First-principles data

With Meep, on r²SCAN with the gap of HSE06, we obtain for 4H-SiC (P6_3mc, hexagonal) a wire-grid extinction ratio at 248 nm of 2.1 dB and a wire-grid transmittance at 248 nm of 94 %.